| Crystal | Space group | Theory | Remark | Result |
|---|---|---|---|---|
| GeBiTe3 | R-3 | PBEsol+D3(BJ) | - | cell volume (hexagonal axes, Z = 6) 927.9 Å³; volume per atom 30.93 Å³ |
| AgIBr6 | Fm-3m | LDA | - | conventional cell volume 1238 Å³; number of formula units Z 4 |
| Cu2AgAsS4 | Pmn21 | PBEsol | - | volume of the unit cell (Z = 2) 302.9 Å³; volume per atom 18.93 Å³ |
| Cs2CdGe3S8 | P212121 | PBEsol | - | conventional cell volume (Z = 4) 1604 Å³ |
| L21 AlCu2Ti | - | LDA | - | unit-cell volume (Z = 4) 204.5 Å³ |
| ordered GaP0.5As0.5 | P3m1 | r2SCAN | - | volume of the conventional unit cell (4 atoms) 86.78 Å³ |
| Al3Co2Y | Cmcm | r2SCAN | - | cell volume V (Z = 4) 378.2 Å³ |
| In4NAs3 | Pmm2 | PET-MAD-S 1.6 (machine-learned potential) | - | cell volume (8 atoms) 196.3 Å³ |
| InPt3Rh | Cmcm | r2SCAN | - | volume of the unit cell 314.4 Å³; number of atoms in the cell 20; volume per atom 15.72 Å³ |
| TiPtYTe5 | P21/m | r2SCAN+rVV10 | - | volume of the unit cell (48 atoms) 1323 Å³ |
| CuAl3PN5 | I-42m | r2SCAN+rVV10 | - | unit cell volume 800.0 Å³; number of formula units Z 8; volume per atom 10.00 Å³ |
| Ag2CdSe4 | I41/a | HSE06 | doubtful: the cell's symmetry or starting geometry may have kept it from a lower structure | unit cell volume 649.5 Å³; number of formula units Z 4 |
| RuRhZnSb | P4/nmm | r2SCAN | - | volume of the conventional unit cell 119.6 Å³; number of atoms in the cell 8 |
| Li3Cr2O5 | P1 | r2SCAN+U | - | unit cell volume (Z = 2) 171.0 Å³ |
| Co9MnZr2Lu4Si2 | P-3m1 | r2SCAN | - | unit cell volume 261.5 Å³; number of atoms in the cell 18 |
| Ni6SnMn | P4/mmm | r2SCAN | - | unit-cell volume (16 atoms) 190.4 Å³ |